Computed values

| Compound | Symmetry | Case | Theory | Result |
|---|---|---|---|---|
| Al2SSe2 | Imm2 | - | r2SCAN+D3(BJ) | lowest Γ-point phonon frequency excluding acoustic modes (imaginary reported as negative) 96.98 cm-1; mean κ_lat (T = 300 K) 13.99 W/mK; average κL at 300 K (isotopically pure) 14.68 W/mK |
| Sn5W8O22 | P63/m | O vacancy, site 2a at 0 0 0.25 | r2SCAN with HSE06 band edges | ZPL energy for electron capture by the +2 charge state 1.31 eV; Franck–Condon shift for electron capture at charge +2 0.57 eV; mean phonon energy Eph for capture of an electron by the +2 charge state 23 meV; classical barrier for electron capture by multiphonon emission at a center of charge +2 0.25 eV; emission peak energy for radiative electron capture in charge state +2 0.75 eV; photoluminescence linewidth at 300 K for recombination of a conduction-band electron with the defect in charge state +2 0.42 eV |
| BaYCuS3 | Cmcm | - | r2SCAN meta-GGA | conduction-band effective mass 0.61 m_0 |
| orthorhombic perovskite CaCrO3 | - | - | r2SCAN+U | electron effective mass along b 7.8 m_0; electron mass parallel to the c-axis 8.9 m_0; electron effective mass along a 15 m_0 |
| ScPdGa | Pnma | - | r2SCAN meta-GGA | scandium 3d occupation number per atom 1.7; normalized first moment of the occupied Sc 3d projected density of states about EF -2.09 eV; palladium 4d occupation number per atom 9.2; normalized first moment of the occupied Pd 4d projected density of states about EF -3.68 eV; gallium 4s occupation number per atom 1.2; normalized first moment of the occupied Ga 4s projected density of states about EF -6.70 eV |
| GaZr4N3 | P63/mmc | - | r2SCAN meta-GGA | percent a-axis strain at 1% volumetric strain 0.31; per cent change in c-axis length for a unit-cell volume change of 1 per cent 0.38 |
| TaMnNiPt | Pmmm | - | r2SCAN meta-GGA | plasma energy 4.03 eV; root-mean-square Fermi velocity 5.46 ×10⁵ m/s; resistivity–mean free path product (ρλ) 18.3 ×10⁻¹⁶ Ω m²; minimum plasma frequency 3.75 eV; max. plasma freq. 4.19 eV; ρ × λ (best axis) 16.8 ×10⁻¹⁶ Ω m² |
| zinc-blende aluminum monophosphide | - | - | G0W0@r2SCAN | computed spin-orbit-corrected G0W0 minimum direct gap 4.48 eV; computed minimum direct gap minus fundamental gap from G0W0 with spin-orbit coupling 1.83 eV |